Computed values

DFT-r2SCAN run on YScAu₄ in P4/mmm finished: 4d-projected electron count per Y site in the occupied bands = 2.3, occupied Y 4d band center relative to the Fermi level = -2.99 eV, 3d-projected electron count per Sc site in the occupied bands = 1.9, occupied Sc 3d band center relative to the Fermi level = -2.62 eV, 5d-projected electron count per Au site in the occupied bands = 9.6, occupied Au 5d band center relative to the Fermi level = -4.87 eV
DFT-r2SCAN run on MoPt2-type VPt2 in Immm finished: 3d-projected electron count per V site in the occupied bands = 3.8, occupied V 3d band center relative to the Fermi level = -2.01 eV, 5d-projected electron count per Pt site in the occupied bands = 8.9, occupied Pt 5d band center relative to the Fermi level = -3.80 eV
r²SCAN+rVV10 run on Cs₂MgZnCl₆ in R3̄m finished: 5p-projected electron count per Cs site in the occupied bands = 6.0, normalized first moment of the occupied Cs 5p projected density of states about the VBM = -5.74 eV, 3d-projected electron count per Zn site in the occupied bands = 10, normalized first moment of the occupied Zn 3d projected density of states about the VBM = -4.96 eV, 3p-projected electron count per Cl site in the occupied bands = 5.7, normalized first moment of the occupied Cl 3p projected density of states about the VBM = -1.26 eV
DFT-r2SCAN run on CuMn2Se2S2 in F-43m finished: 3d-projected electron count per Cu site in the occupied bands = 9.6, occupied Cu 3d band center relative to the Fermi level = -2.52 eV, 3d-projected electron count per Mn site in the occupied bands = 5.3, occupied Mn 3d band center relative to the Fermi level = -3.65 eV, 4p-projected electron count per Se site in the occupied bands = 4.7, occupied Se 4p band center relative to the Fermi level = -3.53 eV
r²SCAN+rVV10 run on KZnAs in P-6m2 finished: 3p-projected electron count per K site in the occupied bands = 6.0, normalized first moment of the occupied K 3p projected density of states about the VBM = -14.55 eV, 3d-projected electron count per Zn site in the occupied bands = 10, normalized first moment of the occupied Zn 3d projected density of states about the VBM = -7.17 eV, 4s-projected electron count per As site in the occupied bands = 1.8, normalized first moment of the occupied As 4s projected density of states about the VBM = -10.52 eV
DFT-r2SCAN run on BaZn₂GaP in I4mm finished: 5p-projected electron count per Ba site in the occupied bands = 6.0, occupied Ba 5p band center relative to the Fermi level = -13.87 eV, 3d-projected electron count per Zn site in the occupied bands = 10, occupied Zn 3d band center relative to the Fermi level = -7.72 eV, 4s-projected electron count per Ga site in the occupied bands = 1.5, occupied Ga 4s band center relative to the Fermi level = -6.86 eV
DFT-r2SCAN run on Rb₂Ca₂UO₆ in C2/m finished: 2p-projected electron count per O site in the occupied bands = 4.9, normalized first moment of the occupied O 2p projected density of states about the VBM = -1.48 eV
r²SCAN+rVV10 run on Tl₂ZrSeS₂ in P2₁/m finished: 6s-projected electron count per Tl site in the occupied bands = 1.8, normalized first moment of the occupied Tl 6s projected density of states about the VBM = -4.77 eV, 6p-projected electron count per Tl site in the occupied bands = 1.0, 4d-projected electron count per Zr site in the occupied bands = 2.6, 4p-projected electron count per Se site in the occupied bands = 4.5, normalized first moment of the occupied Se 4p projected density of states about the VBM = -2.28 eV